CaBiGaB2O7 in Cmm2, hole transport by r2SCAN+SOC → highest power factor over relaxation time (300 K) 6.2 ×10¹⁰ W/(m K² s), highest power factor over relaxation time (600 K) 8.7 ×10¹⁰ W/(m K² s), highest power factor over relaxation time (900 K) 9.3 ×10¹⁰ W/(m K² s)
magnesium fluorosulfate in P-3, hole transport by HSE06+SOC (remark: The holes are so heavy that they may hop rather than move in bands, which the calculation assumes) → highest power factor over relaxation time (300 K) 18 ×10¹⁰ W/(m K² s), highest power factor over relaxation time (600 K) 17 ×10¹⁰ W/(m K² s), highest power factor over relaxation time (900 K) 15 ×10¹⁰ W/(m K² s)